Crystal & Symmetry & System & Method & Enthalpy of formation [eV per atom] \\
\hline
Au5 Mn1 & Cmmm, No. 65 & - & HSE06 & -0.19 \\
O6 Pu2 Tl1 & P312, No. 149 & - & r2SCAN+U & -2.40 \\
Ag1 Rb1 Te1 & P6$_{3}$/mmc, No. 194 & - & HSE06 & -0.78 \\
GaSbP (P content 62.2%) & F-43m, No. 216 & disordered solid solution & r2SCAN+rVV10 & -0.34 \\